Calculated properties

With r²SCAN+rVV10, we obtain for BiCl6RbSr [P-31c, #163] a d_NN(Bi–Cl) of 2.72 Å, a d_NN(Sr–Cl) of 2.89 Å and a d_NN(Rb–Cl) of 3.24 Å.
With r2SCAN, we obtain for InPd8Se2 [Cm, #8] a d_NN(Pd–Se) of 2.52 Å and a d_NN(Pd–In) of 2.70 Å.
With r²SCAN+rVV10, we obtain for CsKS2SiTe [C2/m, #12] a d_NN(Si–S) of 2.07 Å, a d_NN(Si–Te) of 2.46 Å, a d_NN(K–S) of 3.22 Å and a d_NN(Cs–S) of 3.52 Å.
Calculations on PaScTe4 [C2/m, #12] with r²SCAN+rVV10 yield a d_NN(Sc–Te) of 2.94 Å and a d_NN(Pa–Te) of 2.96 Å.
Calculations on AgCu2S4Si [I-42m, #121] with r2SCAN yield a d_NN(Si–S) of 2.14 Å, a d_NN(Cu–S) of 2.29 Å and a d_NN(Ag–S) of 2.52 Å.
With r²SCAN+rVV10, we obtain for HgSe [P63/m] a d_NN(Hg–Se) of 2.55 Å.
Calculations on Ni3In4 [C2/m] with r2SCAN yield a d_NN(Ni–In) of 2.58 Å.
Calculations on Mn2Na2Te6Ti [C2/m, #12] with r²SCAN+rVV10 yield a d_NN(Ti–Te) of 2.76 Å, a d_NN(Mn–Te) of 2.79 Å and a d_NN(Na–Te) of 3.17 Å.